Q: What does r²SCAN+rVV10 give for Pt2GaTe3 in P-3m1?
A: The electron affinity of an isolated layer is 4.15 eV, the monolayer thickness t (top to bottom atomic plane) is 2.81 Å, the single-layer strain on separation from the parent crystal is -1.0 %, the basal spacing of the crystal is 5.29 Å and the d_min (interlayer, atom to atom) is 3.43 Å.